DFT results

Crystal; Symmetry; Theory; Remark; Result; lab value
Zn2InPN4; Pmn21; r²SCAN; -; "hydrostatic pressure coefficient of the energy gap 31.4 meV/GPa; calculated volume deformation potential of the band gap aV -5.65 eV; calculated hydrostatic deformation potential of the lowest direct gap (dE/d ln V) -5.65 eV; hydrostatic bulk modulus 180 GPa"; -
cubic antiperovskite Ca3SbN; -; r²SCAN; -; "hydrostatic pressure coefficient of the energy gap -27.1 meV/GPa; calculated volume deformation potential of the band gap aV 1.70 eV; calculated hydrostatic deformation potential of the lowest direct gap (dE/d ln V) 1.70 eV; hydrostatic bulk modulus 62.7 GPa"; -
ErBi2O4Br; P4/mmm; r²SCAN; 4f levels left out; "hydrostatic pressure coefficient of the energy gap -35.9 meV/GPa; calculated volume deformation potential of the band gap aV 2.44 eV; calculated hydrostatic deformation potential of the lowest direct gap (dE/d ln V) 1.63 eV; hydrostatic bulk modulus 68.1 GPa"; -
C2H14Mn2N2O10P2; P1; r2SCAN+U+rVV10; -; "hydrostatic pressure coefficient of the energy gap 24.5 meV/GPa; calculated volume deformation potential of the band gap aV -1.24 eV; calculated hydrostatic deformation potential of the lowest direct gap (dE/d ln V) -0.67 eV; d ln μ/d ln V of the magnetic moment μ 0.04; hydrostatic bulk modulus 50.4 GPa"; -
cubic perovskite caesium cadmium fluoride; -; r²SCAN; -; "hydrostatic pressure coefficient of the energy gap 34.6 meV/GPa; calculated volume deformation potential of the band gap aV -2.26 eV; calculated hydrostatic deformation potential of the lowest direct gap (dE/d ln V) -6.74 eV; hydrostatic bulk modulus 65.3 GPa"; bulk modulus 63.31 GPa (cubic perovskite, 298 K, adiabatic, from single-crystal elastic constants, ultrasonic pulse)
C10H16N2S2; C2/c; r2SCAN+rVV10; -; "hydrostatic pressure coefficient of the energy gap -25.2 meV/GPa; calculated volume deformation potential of the band gap aV 0.35 eV; calculated hydrostatic deformation potential of the lowest direct gap (dE/d ln V) 0.53 eV; hydrostatic bulk modulus 13.8 GPa"; -
Bi2MnGaO6; P1; r2SCAN+U; -; "hydrostatic pressure coefficient of the energy gap -16.8 meV/GPa; calculated volume deformation potential of the band gap aV 1.59 eV; calculated hydrostatic deformation potential of the lowest direct gap (dE/d ln V) 0.43 eV; d ln μ/d ln V of the magnetic moment μ 0.13; hydrostatic bulk modulus 94.4 GPa"; -
Sr2CaBiN; P4/mmm; r2SCAN+rVV10; -; "hydrostatic pressure coefficient of the energy gap -15.8 meV/GPa; calculated volume deformation potential of the band gap aV 0.83 eV; calculated hydrostatic deformation potential of the lowest direct gap (dE/d ln V) 0.83 eV; hydrostatic bulk modulus 52.7 GPa"; -
SrCaAs2O7; P-1; r²SCAN; -; "hydrostatic pressure coefficient of the energy gap 45.3 meV/GPa; calculated volume deformation potential of the band gap aV -2.94 eV; calculated hydrostatic deformation potential of the lowest direct gap (dE/d ln V) -2.89 eV; hydrostatic bulk modulus 64.9 GPa"; -
C12H10Cl2N2; P-1; r2SCAN+rVV10; -; "hydrostatic pressure coefficient of the energy gap -72.9 meV/GPa; calculated volume deformation potential of the band gap aV 0.90 eV; calculated hydrostatic deformation potential of the lowest direct gap (dE/d ln V) 0.84 eV; hydrostatic bulk modulus 12.4 GPa"; -
lead(II) titanate; Imma; r²SCAN; -; "hydrostatic pressure coefficient of the energy gap -9.8 meV/GPa; calculated volume deformation potential of the band gap aV 1.88 eV; calculated hydrostatic deformation potential of the lowest direct gap (dE/d ln V) 1.95 eV; hydrostatic bulk modulus 192 GPa"; PbTiO3 (tetragonal perovskite, P4mm): bulk modulus 82.4 GPa (298 K, Birch-Murnaghan fit with K0' fixed at 4, high-pressure X-ray diffraction)
H2BOF3; P21/c; r2SCAN+rVV10; -; "hydrostatic pressure coefficient of the energy gap 188 meV/GPa; calculated volume deformation potential of the band gap aV -3.04 eV; calculated hydrostatic deformation potential of the lowest direct gap (dE/d ln V) -3.04 eV; hydrostatic bulk modulus 16.1 GPa"; -
AgAu2F8; P-1; r2SCAN+rVV10; -; "hydrostatic pressure coefficient of the energy gap -53.5 meV/GPa; calculated volume deformation potential of the band gap aV 1.86 eV; d ln μ/d ln V of the magnetic moment μ 0.26; hydrostatic bulk modulus 34.8 GPa"; -
MnGeOSe; P4/nmm; r2SCAN+rVV10; -; "hydrostatic pressure coefficient of the energy gap -52.4 meV/GPa; calculated volume deformation potential of the band gap aV 2.38 eV; calculated hydrostatic deformation potential of the lowest direct gap (dE/d ln V) 2.46 eV; d ln μ/d ln V of the magnetic moment μ 0.17; hydrostatic bulk modulus 45.5 GPa"; -
LaAg4In; F-43m; r²SCAN; -; "hydrostatic pressure coefficient of the energy gap -7.6 meV/GPa; calculated volume deformation potential of the band gap aV 0.63 eV; calculated hydrostatic deformation potential of the lowest direct gap (dE/d ln V) -1.52 eV; hydrostatic bulk modulus 82.7 GPa"; -
ordered Sn0.5Ge0.5Te; Pnma; r2SCAN+rVV10; -; "hydrostatic pressure coefficient of the energy gap -257 meV/GPa; calculated volume deformation potential of the band gap aV 4.84 eV; calculated hydrostatic deformation potential of the lowest direct gap (dE/d ln V) 2.24 eV; hydrostatic bulk modulus 18.8 GPa"; -
La2MgZnSe5; Cmc21; r²SCAN; -; "hydrostatic pressure coefficient of the energy gap -23.1 meV/GPa; calculated volume deformation potential of the band gap aV 1.49 eV; calculated hydrostatic deformation potential of the lowest direct gap (dE/d ln V) 0.74 eV; hydrostatic bulk modulus 64.7 GPa"; -
ZnMn3O10; P-1; r2SCAN+U+rVV10; -; "hydrostatic pressure coefficient of the energy gap -170 meV/GPa; calculated volume deformation potential of the band gap aV 4.05 eV; calculated hydrostatic deformation potential of the lowest direct gap (dE/d ln V) 3.79 eV; d ln μ/d ln V of the magnetic moment μ 0.11; hydrostatic bulk modulus 23.7 GPa"; -
YGaIrO6; P-31c; r²SCAN; -; "hydrostatic pressure coefficient of the energy gap -4.4 meV/GPa; calculated volume deformation potential of the band gap aV 0.70 eV; calculated hydrostatic deformation potential of the lowest direct gap (dE/d ln V) 0.91 eV; d ln μ/d ln V of the magnetic moment μ 0.12; hydrostatic bulk modulus 157 GPa"; -
NiSiSe3; C2/m; r2SCAN+rVV10; -; "hydrostatic pressure coefficient of the energy gap -53.4 meV/GPa; calculated volume deformation potential of the band gap aV 1.07 eV; calculated hydrostatic deformation potential of the lowest direct gap (dE/d ln V) 0.26 eV; hydrostatic bulk modulus 20.1 GPa"; -
Bi4MnS7; C2/m; r²SCAN; -; "hydrostatic pressure coefficient of the energy gap -31.5 meV/GPa; calculated volume deformation potential of the band gap aV 1.15 eV; d ln μ/d ln V of the magnetic moment μ 0.06; hydrostatic bulk modulus 36.6 GPa"; -
Sr2YCu2MnO7; Ima2; r2SCAN+U; -; "hydrostatic pressure coefficient of the energy gap -0.7 meV/GPa; calculated volume deformation potential of the band gap aV 0.08 eV; calculated hydrostatic deformation potential of the lowest direct gap (dE/d ln V) -1.40 eV; d ln μ/d ln V of the magnetic moment μ 0.13; hydrostatic bulk modulus 125 GPa"; -
ordered Mg0.5Zn0.5Te; Pmn21; r2SCAN+rVV10; -; "hydrostatic pressure coefficient of the energy gap 104 meV/GPa; calculated volume deformation potential of the band gap aV -4.63 eV; calculated hydrostatic deformation potential of the lowest direct gap (dE/d ln V) -4.63 eV; hydrostatic bulk modulus 44.6 GPa"; -
C22H34MnN6O12; P-1; r2SCAN+rVV10; -; "hydrostatic pressure coefficient of the energy gap -206 meV/GPa; calculated volume deformation potential of the band gap aV 4.26 eV; calculated hydrostatic deformation potential of the lowest direct gap (dE/d ln V) 4.30 eV; d ln μ/d ln V of the magnetic moment μ -0.01; hydrostatic bulk modulus 20.6 GPa"; -
BaV2O5; Pmmn; r2SCAN+U; -; "hydrostatic pressure coefficient of the energy gap -17.3 meV/GPa; calculated volume deformation potential of the band gap aV 0.98 eV; calculated hydrostatic deformation potential of the lowest direct gap (dE/d ln V) 0.08 eV; d ln μ/d ln V of the magnetic moment μ 0.17; hydrostatic bulk modulus 56.5 GPa"; -
In2ThBr6; C2/c; r2SCAN+rVV10; -; "hydrostatic pressure coefficient of the energy gap -67.0 meV/GPa; calculated volume deformation potential of the band gap aV 1.40 eV; hydrostatic bulk modulus 20.9 GPa"; -
La2TiP2N6; R-3m; r²SCAN; -; "hydrostatic pressure coefficient of the energy gap -1.2 meV/GPa; calculated volume deformation potential of the band gap aV 0.22 eV; calculated hydrostatic deformation potential of the lowest direct gap (dE/d ln V) -1.13 eV; hydrostatic bulk modulus 185 GPa"; -
Na3BiMg2O6; C2/m; r²SCAN; -; "hydrostatic pressure coefficient of the energy gap 42.6 meV/GPa; calculated volume deformation potential of the band gap aV -4.20 eV; calculated hydrostatic deformation potential of the lowest direct gap (dE/d ln V) -3.85 eV; hydrostatic bulk modulus 98.5 GPa"; -
Y2GeWO8; I-4; r²SCAN; -; "hydrostatic pressure coefficient of the energy gap 11.6 meV/GPa; calculated volume deformation potential of the band gap aV -1.79 eV; calculated hydrostatic deformation potential of the lowest direct gap (dE/d ln V) -2.56 eV; hydrostatic bulk modulus 154 GPa"; -
BaPdO2; Cmcm; r²SCAN; -; "hydrostatic pressure coefficient of the energy gap 6.8 meV/GPa; calculated volume deformation potential of the band gap aV -0.49 eV; calculated hydrostatic deformation potential of the lowest direct gap (dE/d ln V) -0.48 eV; hydrostatic bulk modulus 72.2 GPa"; -
BaTh2S5; P21/c; r2SCAN+rVV10; -; "hydrostatic pressure coefficient of the energy gap -27.7 meV/GPa; calculated volume deformation potential of the band gap aV 1.95 eV; calculated hydrostatic deformation potential of the lowest direct gap (dE/d ln V) 1.95 eV; hydrostatic bulk modulus 70.2 GPa"; -
Ca2FeGaO5; Pnma; r2SCAN+U; -; "hydrostatic pressure coefficient of the energy gap -6.7 meV/GPa; calculated volume deformation potential of the band gap aV 0.94 eV; calculated hydrostatic deformation potential of the lowest direct gap (dE/d ln V) 0.98 eV; d ln μ/d ln V of the magnetic moment μ 0.08; hydrostatic bulk modulus 140 GPa"; -